Within r²SCAN, H3PdRb3 in P4/mmm, #123 is found to have a conventional cell volume of 174.4 Å³, a number of atoms in the cell of 7 and a volume per atom of 24.92 Å³.
Lu4O5S in P-3m1, #164 was studied in r²SCAN, where its unit-cell volume (10 atoms) equals 139.6 Å³.
tellurium(IV) oxide in P212121, #19 was studied in SevenNet-0 (machine-learned potential), where its cell volume (Z = 4) equals 203.2 Å³ and its volume per atom equals 16.93 Å³.
Within MACE-MPA-0 (machine-learned potential), Cr4Mo2Ti in R-3m, #166 is found to have a unit cell volume (hexagonal axes, Z = 3) of 285.1 Å³ and a volume per atom of 13.58 Å³.